First-principles data

- orthorhombic La<sub>4</sub>O<sub>4</sub>(PO<sub>4</sub>)Cl [Pmn2<sub>1</sub>, No. 31]: DFT-HSE06 calculated bandgap 6.05 eV